orthorhombic GaTeCl (Pnnm), Ga-on-Te antisite / r2SCAN+rVV10 with HSE06 band edges (remark: further charges may be stable; From another starting structure this defect rearranged the whole cell, so a lower form exists, its energies are upper limits, and its levels may be wrong) / emission width at 300 K (hole capture at charge 0) 0.52 eV